Computed values

Ni9 Si2 Zn1 in P4/mmm by r²SCAN => electron occupation of the 3d subshell per nickel atom 8.9, DOS-weighted average of E − EF over occupied Ni 3d states -2.11 eV, electron occupation of the 3d subshell per zinc atom 10, DOS-weighted average of E − EF over occupied Zn 3d states -7.21 eV, electron occupation of the 3p subshell per silicon atom 3.0, DOS-weighted average of E − EF over occupied Si 3p states -5.09 eV
Pt1 Rh9 V2 in P4/mmm by r²SCAN => electron occupation of the 3d subshell per vanadium atom 3.7, DOS-weighted average of E − EF over occupied V 3d states -2.36 eV, electron occupation of the 4d subshell per rhodium atom 8.2, DOS-weighted average of E − EF over occupied Rh 4d states -3.08 eV, electron occupation of the 5d subshell per platinum atom 8.9, DOS-weighted average of E − EF over occupied Pt 5d states -3.60 eV
Cu1 Se4 Ta4 Te4 in F-43m by r²SCAN => electron occupation of the 3d subshell per copper atom 9.7, DOS-weighted average of E − EF over occupied Cu 3d states -2.47 eV, electron occupation of the 5d subshell per tantalum atom 3.9, DOS-weighted average of E − EF over occupied Ta 5d states -2.47 eV, electron occupation of the 5s subshell per tellurium atom 1.8, DOS-weighted average of E − EF over occupied Te 5s states -11.04 eV
VFeRhGa in F-43m by r²SCAN => electron occupation of the 4s subshell per gallium atom 1.2, DOS-weighted average of E − EF over occupied Ga 4s states -7.83 eV, electron occupation of the 4p subshell per gallium atom 2.6, DOS-weighted average of E − EF over occupied Ga 4p states -3.82 eV
Al5 Mn1 Pt6 in C2/m by r²SCAN => electron occupation of the 3d subshell per manganese atom 5.5, DOS-weighted average of E − EF over occupied Mn 3d states -3.44 eV, electron occupation of the 5d subshell per platinum atom 9.1, DOS-weighted average of E − EF over occupied Pt 5d states -4.38 eV, electron occupation of the 3p subshell per aluminum atom 2.3, DOS-weighted average of E − EF over occupied Al 3p states -5.12 eV
Fe2 Si2 Yb1 in I4/mmm by r²SCAN => electron occupation of the 3p subshell per silicon atom 3.1, DOS-weighted average of E − EF over occupied Si 3p states -3.35 eV
ZnAlON in Pca21 by r²SCAN => electron occupation of the 3d subshell per zinc atom 9.9, Zn 3d-band center vs. VBM (occupied states) -5.75 eV, electron occupation of the 3p subshell per aluminum atom 0.8, Al 3p-band center vs. VBM (occupied states) -5.30 eV, electron occupation of the 2p subshell per oxygen atom 5.2, O 2p-band center vs. VBM (occupied states) -5.44 eV
Br8 La2 Sn1 in C2/m by r2SCAN+rVV10 => electron occupation of the 4p subshell per bromine atom 5.3, Br 4p-band center vs. VBM (occupied states) -2.35 eV
C4H2N5O6Rb in Pc by r2SCAN+rVV10 => electron occupation of the 2p subshell per nitrogen atom 2.7, N 2p-band center vs. VBM (occupied states) -5.07 eV, electron occupation of the 1s subshell per hydrogen atom 0.5, H 1s-band center vs. VBM (occupied states) -6.99 eV
BaFe2Si2O7 in P21/c by r2SCAN+U => electron occupation of the 5p subshell per barium atom 5.9, Ba 5p-band center vs. VBM (occupied states) -12.22 eV, electron occupation of the 3d subshell per iron atom 6.2, Fe 3d-band center vs. VBM (occupied states) -3.54 eV, electron occupation of the 3p subshell per silicon atom 0.9, Si 3p-band center vs. VBM (occupied states) -5.93 eV
Au1 Pd3 Si4 Y2 in P-4m2 by r²SCAN => electron occupation of the 4d subshell per yttrium atom 2.1, DOS-weighted average of E − EF over occupied Y 4d states -2.67 eV, electron occupation of the 4d subshell per palladium atom 9.3, DOS-weighted average of E − EF over occupied Pd 4d states -3.85 eV, electron occupation of the 5d subshell per gold atom 9.5, DOS-weighted average of E − EF over occupied Au 5d states -5.84 eV
Gd1 H2 I1 O2 in P21/m by r2SCAN+rVV10 => electron occupation of the 1s subshell per hydrogen atom 0.3, H 1s-band center vs. VBM (occupied states) -7.16 eV, electron occupation of the 5p subshell per iodine atom 5.4, I 5p-band center vs. VBM (occupied states) -1.88 eV
Co1 Mn1 in Pmm2 by r²SCAN => electron occupation of the 3d subshell per manganese atom 5.7, DOS-weighted average of E − EF over occupied Mn 3d states -2.90 eV, electron occupation of the 3d subshell per cobalt atom 7.8, DOS-weighted average of E − EF over occupied Co 3d states -2.50 eV
Se6 Ta2 V1 in C2/m by r2SCAN+rVV10 => electron occupation of the 5d subshell per tantalum atom 3.7, electron occupation of the 3d subshell per vanadium atom 3.8, DOS-weighted average of E − EF over occupied V 3d states -1.58 eV, electron occupation of the 4p subshell per selenium atom 4.4, DOS-weighted average of E − EF over occupied Se 4p states -3.22 eV
Ir1 Sr3 in Cmcm by r2SCAN+rVV10 => electron occupation of the 5d subshell per iridium atom 8.9, DOS-weighted average of E − EF over occupied Ir 5d states -1.69 eV
In1 Mg2 Pt3 in P-3m1 by r²SCAN => electron occupation of the 5d subshell per platinum atom 9.3, DOS-weighted average of E − EF over occupied Pt 5d states -3.35 eV, electron occupation of the 5s subshell per indium atom 1.2, DOS-weighted average of E − EF over occupied In 5s states -7.01 eV, electron occupation of the 5p subshell per indium atom 2.6, DOS-weighted average of E − EF over occupied In 5p states -4.18 eV
CaRuO3 in R-3 by r²SCAN => electron occupation of the 4d subshell per ruthenium atom 5.9, Ru 4d-band center vs. VBM (occupied states) -3.78 eV, electron occupation of the 2p subshell per oxygen atom 5.0, O 2p-band center vs. VBM (occupied states) -4.43 eV
C6H9NO6 in Cc by r2SCAN+rVV10 => electron occupation of the 2p subshell per nitrogen atom 3.2, N 2p-band center vs. VBM (occupied states) -6.68 eV
In2 La1 Pt3 in Pnma by r²SCAN => electron occupation of the 5d subshell per lanthanum atom 2.1, DOS-weighted average of E − EF over occupied La 5d states -3.20 eV, electron occupation of the 4f subshell per lanthanum atom 0.2, DOS-weighted average of E − EF over occupied La 4f states -2.43 eV, electron occupation of the 5d subshell per platinum atom 9.0, DOS-weighted average of E − EF over occupied Pt 5d states -3.21 eV
Fe1 Ga1 Ir1 Ru1 in F-43m by r²SCAN => electron occupation of the 4s subshell per gallium atom 1.2, DOS-weighted average of E − EF over occupied Ga 4s states -7.61 eV, electron occupation of the 4p subshell per gallium atom 2.4, DOS-weighted average of E − EF over occupied Ga 4p states -4.15 eV
Ba1 O4 Pb1 Sr1 in Cmcm by r²SCAN => electron occupation of the 5p subshell per barium atom 5.9, Ba 5p-band center vs. VBM (occupied states) -10.50 eV, electron occupation of the 6s subshell per lead atom 0.9, Pb 6s-band center vs. VBM (occupied states) -6.72 eV, electron occupation of the 6p subshell per lead atom 0.9, Pb 6p-band center vs. VBM (occupied states) -3.05 eV
Sc5 Zr4 in I4/mmm by r²SCAN => electron occupation of the 3d subshell per scandium atom 1.8, DOS-weighted average of E − EF over occupied Sc 3d states -1.07 eV, electron occupation of the 4d subshell per zirconium atom 3.3, DOS-weighted average of E − EF over occupied Zr 4d states -1.13 eV
Cs2 S1 Se2 Ti1 in P-1 by r2SCAN+rVV10 => electron occupation of the 5p subshell per cesium atom 6.0, Cs 5p-band center vs. VBM (occupied states) -7.58 eV, electron occupation of the 3d subshell per titanium atom 2.7, Ti 3d-band center vs. VBM (occupied states) -1.72 eV, electron occupation of the 4p subshell per selenium atom 4.9, Se 4p-band center vs. VBM (occupied states) -0.96 eV
Au1 Nb1 S2 in P-6m2 by r²SCAN => electron occupation of the 5d subshell per gold atom 9.6, DOS-weighted average of E − EF over occupied Au 5d states -4.11 eV, electron occupation of the 4d subshell per niobium atom 4.2, DOS-weighted average of E − EF over occupied Nb 4d states -3.28 eV, electron occupation of the 3p subshell per sulfur atom 4.5, DOS-weighted average of E − EF over occupied S 3p states -4.57 eV
Sb1 Sc1 Sr1 in P4/nmm by r2SCAN+rVV10 => electron occupation of the 3d subshell per scandium atom 2.0, DOS-weighted average of E − EF over occupied Sc 3d states -1.64 eV, electron occupation of the 5s subshell per antimony atom 1.7, DOS-weighted average of E − EF over occupied Sb 5s states -9.96 eV, electron occupation of the 5p subshell per antimony atom 4.5, DOS-weighted average of E − EF over occupied Sb 5p states -3.16 eV
lead squarate in I41/amd by r²SCAN => electron occupation of the 6s subshell per lead atom 2.0, Pb 6s-band center vs. VBM (occupied states) -5.11 eV, electron occupation of the 6p subshell per lead atom 0.8, Pb 6p-band center vs. VBM (occupied states) -4.14 eV, electron occupation of the 2p subshell per carbon atom 2.3, C 2p-band center vs. VBM (occupied states) -5.13 eV
calcium magnesium tungstate in C2/m by r²SCAN => electron occupation of the 5d subshell per tungsten atom 3.1, W 5d-band center vs. VBM (occupied states) -4.16 eV, electron occupation of the 2p subshell per oxygen atom 5.1, O 2p-band center vs. VBM (occupied states) -2.02 eV
LaPdAgSn2 in P4/nmm by r²SCAN => electron occupation of the 5d subshell per lanthanum atom 2.1, DOS-weighted average of E − EF over occupied La 5d states -2.11 eV, electron occupation of the 4f subshell per lanthanum atom 0.2, DOS-weighted average of E − EF over occupied La 4f states -1.46 eV, electron occupation of the 4d subshell per palladium atom 9.3, DOS-weighted average of E − EF over occupied Pd 4d states -3.61 eV
Sr2Ga in I4/mmm by r2SCAN+rVV10 => electron occupation of the 4s subshell per gallium atom 1.7, electron occupation of the 4p subshell per gallium atom 3.0, DOS-weighted average of E − EF over occupied Ga 4p states -1.14 eV
Cu1 Ti5 in P-62m by r²SCAN => electron occupation of the 3d subshell per titanium atom 3.0, DOS-weighted average of E − EF over occupied Ti 3d states -1.28 eV, electron occupation of the 3d subshell per copper atom 9.6, DOS-weighted average of E − EF over occupied Cu 3d states -3.22 eV
Ga2 Hg1 Se3 Te1 in P1 by r2SCAN+rVV10 => electron occupation of the 5d subshell per mercury atom 10, Hg 5d-band center vs. VBM (occupied states) -6.58 eV, electron occupation of the 4s subshell per gallium atom 1.1, Ga 4s-band center vs. VBM (occupied states) -7.09 eV, electron occupation of the 4p subshell per gallium atom 1.8, electron occupation of the 5s subshell per tellurium atom 1.7
C2 O6 Th1 in C2/c by r²SCAN => electron occupation of the 2p subshell per oxygen atom 4.6, O 2p-band center vs. VBM (occupied states) -2.97 eV